Computed values

Compound & Symmetry & Theory & Result \\
\hline
AsP4TaO10 & Pc & DFT-PBE & unit cell volume (32 atoms) 482.3 Å³; volume per atom 15.07 Å³ \\
monoclinic aluminum niobate & C2/m & optB86b-vdW & unit cell volume (Z = 4) 285.4 Å³ \\
Cd₂Ge₂S₃Te & Pmmm & DFT (LDA) & unit cell volume 167.6 Å³; number of formula units Z 1 \\
LaMnAl₄ & Pmma & PET-OMat-S (machine-learned potential) & unit cell volume (12 atoms) 226.7 Å³ \\
marcasite-type cobalt diselenide & - & DFT-r2SCAN & unit cell volume 102.0 Å³; number of formula units Z 2; volume per atom 17.00 Å³ \\
L1₁-ordered PtCu & - & DFT-r2SCAN & unit cell volume (hexagonal axes, 6 atoms) 81.66 Å³ \\
CaPt2Zn3 & P6/mmm & PET-MAD-S 1.6 (machine-learned potential) & unit cell volume 104.6 Å³; number of formula units Z 1; volume per atom 17.44 Å³ \\
Pd2Au7In3 & P4/mmm & DFT-r2SCAN & unit cell volume 213.6 Å³; number of formula units Z 1 \\
La₁₁Cu₄Zn₉ & Cmmm & DFT-r2SCAN & unit cell volume (Z = 2) 1173 Å³ \\
CsVF5 & Pnma & r2SCAN+U & unit cell volume (Z = 4) 487.5 Å³; volume per atom 17.41 Å³ \\
MgCrSi4O10 & P4/ncc & HISS & unit cell volume 766.2 Å³; number of formula units Z 4 \\
Mg₄AgCu & I422 & TM & unit cell volume (12 atoms) 225.1 Å³; volume per atom 18.76 Å³ \\
BaTiV₂O₈ & P3̄m1 & r2SCAN+D3(BJ) & unit cell volume 184.7 Å³; number of formula units Z 1 \\
marcasite ruthenium diphosphide & - & CHGNet 0.3.0 (machine-learned potential) & unit cell volume 90.21 Å³; number of formula units Z 2 \\
ZrNiH2 & Cmmm & DFT-PBE & unit cell volume (16 atoms) 143.7 Å³ \\
WRh3 & P63/mmc & DFT-r2SCAN & unit cell volume (Z = 2) 112.3 Å³; volume per atom 14.04 Å³ \\